First-principles data

Crystal, Method, max. Γ phonon freq. (computed cell) [1/cm]
tetragonal FeCo, PET-OMat-S (machine-learned potential), 292.1